Calculated properties

compound	space group	functional	bulk modulus B_0 [GPa]	observed
LaIrCu	Pnma, no. 62	r²SCAN	109	-
CePt2Zn3	P6/mmm, no. 191	PET-OMat-S (machine-learned potential)	105	-
CuNbMo2Se6	Pm, no. 6	r2SCAN+rVV10	72	-
Y2Sb	I4/mmm, no. 139	r2SCAN+rVV10	63	-
Mo2N	I41/amd	vdW-DF3-opt2	312	Mo2N (phase not stated): bulk modulus 301 GPa
C19H14N2	P-1, no. 2	r2SCAN+rVV10	12	-
La2ScIn3	P4/mmm, no. 123	r²SCAN	56	-
SrCaTiO4	Cmcm, no. 63	r²SCAN	147	-
BaRaSr4S6	C2/m, no. 12	PBEsol	50	-
MgNiGa5	P4/mmm, no. 123	r²SCAN	80	-
BaSr2As	R-3m	r2SCAN+rVV10	15	-
Tl3AsSe3	R3m	SCAN	20	-
Ti2CdC	P63/mmc	PBEsol	127	-
lithium orthotantalate	P2/c, no. 13	r²SCAN	101	-
Y4MgAg5	P4/mmm, no. 123	r²SCAN	70	-
PdB2SiO6	R-3, no. 148	CHGNet 0.3.0 (machine-learned potential)	166	-
SnB2O3F2	P31m	rVV10	71	-
La2CoNiSe6	R-3, no. 148	PBEsol	92	-
scheelite hafnium germanate	-	r²SCAN	238	bulk modulus 242 GPa
Y2NiPt3In2	P3m1, no. 156	r²SCAN	126	-
Nb5GaAs2	I4/mcm	r²SCAN	191	-
NaAlSiO4	I-4, no. 82	SevenNet-0+D3(BJ) (machine-learned potential)	58	NaAlSiO4 (calcium ferrite type, Pnma): bulk modulus 185 GPa (polycrystal, third-order Birch-Murnaghan fit, K' refined, diamond anvil cell XRD)
C10H11BrClNO3	P2_1, no. 4	r2SCAN+rVV10	16	-
Sr2CuZn2P3	P6_3/mmc, no. 194	r²SCAN	71	-
CaHfAu2	P4/mmm	r²SCAN	92	-
Ga2SiGeO6	P31m, no. 157	MACE-MPA-0 (machine-learned potential)	117	-
RaPd5	P6/mmm	r²SCAN	107	-
RuRh7	Fm-3m	PBEsol	303	-
hcp scandium	P6_3/mmc, no. 194	PBE0	61	bulk modulus 58.4 GPa (hcp, 298 K)
Ag2GeTe2Se	Cmc21	r²SCAN	45	-
Mg2AgZn3	R-3m, no. 166	r²SCAN	80	-
strontium lutetium oxide	Cmcm, no. 63	r²SCAN	139	-